Simulation summary

| compound | space group | case | theory | remark | result | experiment |
|---|---|---|---|---|---|---|
| BaPbNCl | Pmm2, no. 25 | at 3 gigapascals | HSE | - | theoretical bandgap 0.00 eV | - |
| TlFe2Br8 | C2/m, no. 12 | - | HSE | - | theoretical bandgap 0.87 eV | - |
| MgGa2S4 | I-4 | - | r²SCAN | - | Kurtz–Perry effective second-harmonic generation coefficient dKP 9.67 pm/V; maximum SHG coefficient d for parallel pump and harmonic polarizations 13.2 pm/V; nonlinear optical Miller delta δM 0.173 pm/V | - |
| HfZrO4 (001) [P-1] [baddeleyite (001)]/BaF2 (111) [Fm-3m] stack | - | - | r²SCAN+rVV10 | - | ideal work of separation (W_sep) 1.05 J/m^2; minimum atom–atom distance between film and substrate 2.16 Å; interfacial dipole 1.76 eV | - |
| substitutional Y on the Ni site at the NiSi(101)/Si(111) interface | - | 0.97 x 10^14 cm^-2 | r²SCAN | another sort of site lies lower; an idealized interface; this method failed its lab check | segregation energy from bulk NiSi -3.35 eV; dopant-induced shift of the electron Schottky barrier -0.05 eV | - |
| RhVSe4 | Cm | - | r²SCAN+rVV10 | - | Rh-site Vzz 3.27 ×10²¹ V/m²; (Vxx − Vyy)/Vzz at the Rh site 0.27; V-site Vzz -5.14 ×10²¹ V/m²; (Vxx − Vyy)/Vzz at the V site 0.64; V quadrupolar coupling magnitude 6.47 MHz; highest nuclear quadrupole resonance frequency of vanadium 1.32 MHz | - |
| HgInS | C2/m, no. 12 | - | r²SCAN+rVV10 | - | Hg 5d orbital occupancy per atom 10; DOS-weighted average of E − E_VBM over occupied Hg 5d states -5.93 eV; In 5s orbital occupancy per atom 1.1; DOS-weighted average of E − E_VBM over occupied In 5s states -5.89 eV; In 5p orbital occupancy per atom 1.7; S 3p orbital occupancy per atom 4.7 | - |
| Fr8AmO6 | R-3, no. 148 | - | r²SCAN+rVV10 | - | net magnetization 0.00 μB per atom | - |
| TaW2Ga | P4/mmm | on the lattice of TaV2Ga | r²SCAN | - | average nearest-neighbour interatomic distance 2.658 Å; average of the 14 shortest interatomic distances from the W site 2.860 Å | - |
| AuIn | P6_3/mmc, no. 194 | - | GGA-PBEsol | - | theoretical bandgap 0.00 eV | AuIn (phase not stated): band gap = 0 eV (a metal, no gap) |
| Ti4PTe5 | C2/m, no. 12 | - | r²SCAN | - | ε1 at 633 nm 2.8; imaginary permittivity ε″ at 633 nm 12 | - |
| HfAuAl | F-43m, no. 216 | - | PET-MAD-S 1.6 (machine-learned potential) | - | softest optical mode frequency at q = 0 (negative if unstable) 150.1 cm^-1 | - |
| Ca2IrAuC | P4/mmm, no. 123 | - | HSE | - | theoretical bandgap 0.00 eV | - |
| MnAl2SnO6 | R3, no. 146 | - | HSE | - | formation energy from the elements -2.41 eV/atom | - |
| Zr2CN | P4/mmm, no. 123 | - | r²SCAN | - | superconducting critical temperature Tc at μ* = 0.10 4.2 K; superconducting critical temperature Tc at μ* = 0.16 1.1 K | - |
| K4Nb2Si8O23 | P-1, no. 2 | - | r²SCAN | - | elastic constant C44 34.0 GPa; elastic constant C55 31.7 GPa; elastic constant C66 38.8 GPa; elastic constant C14 3.0 GPa; elastic constant C15 0.0 GPa; elastic constant C16 -8.6 GPa | - |
| CsCuIrBr6 | C2, no. 5 | - | r²SCAN+rVV10 | - | m* of holes at 2° from the a-axis 3.3 m_e; b-axis hole effective mass 42 m_e; hole mass 2° off the ab-plane normal 49 m_e | - |
| MgIr2 | P63/mmc | - | revTPSS | - | ρ 14.11 g/cm³; DOS(EF) 0.75 per eV per atom | - |
| SrMoN3 | P1 | interstitial H, in the growth that favours it most | r²SCAN with HSE06 band edges | - | formation energy with the Fermi level at midgap 0.69 eV | - |
| Nd2MgTiO6 (neodymium magnesium titanate) | P2_1/c, no. 14 | - | r²SCAN | - | elastic shear modulus 92 GPa; modulus of elasticity 234 GPa | - |
| NbPd3Te3 | Pnma, no. 62 | - | r²SCAN+rVV10 | - | formation energy from the elements -0.43 eV/atom | - |
| a-Ge0.34Sb0.34Te0.32 | - | - | r²SCAN+rVV10 | a learned potential made the glass; this method failed its lab check; its conductivities tend to be low | Allen–Feldman (AF) thermal conductivity at T = 300 K 0.162 W m⁻¹ K⁻¹; thermal diffusivity α at 300 K 0.124 mm²/s | - |
| CrTi2(PO4)3 | C2/c, no. 15 | - | r²SCAN+U | - | energy above the hull (EAH) 40 meV atom⁻¹; ρ 3.22 g/cm³ | - |
| YPdBi (yttrium palladium bismuthide) | P6_3mc, no. 186 | - | r²SCAN | - | interband contribution to ε2 at 3 eV 15; interband contribution to ε2 at 5 eV 8.8 | - |